| compound | space group | case | theory | remark | result |
|---|---|---|---|---|---|
| MnRhAs | P-62m | - | r2SCAN | - | absorption cross section per particle volume (C_abs/V) for a small sphere immersed in water, 400 to 700 nm 13 μm²/μm³; absorption cross section per particle volume (C_abs/V) for a small sphere immersed in water, 700 to 1350 nm 5.3 μm²/μm³ |
| Cs2MoBr5Cl | Fmm2 | - | r2SCAN+U+rVV10 | - | energy above the convex hull 2 meV atom⁻¹; D_calc 4.43 g/cc |
| MnPt12Sn3 | P4/mmm | - | r2SCAN | - | elastic stiffness constant C11 301 GPa; elastic stiffness constant C12 182 GPa; elastic stiffness constant C13 184 GPa; elastic stiffness constant C33 295 GPa; elastic stiffness constant C44 80.5 GPa; elastic stiffness constant C66 83.1 GPa |
| beta-Si3N4 | - | complex of a missing N atom and C at the Si position (v_{N}–C_{Si}) | HSE06 | C_Si–v_N(-3) can rearrange into a lower defect; C_Si–v_N can rearrange into a lower defect | (−2/−3) triple acceptor level above the valence band 4.76 eV; (−2/−3) triple acceptor level below the conduction band 1.01 eV |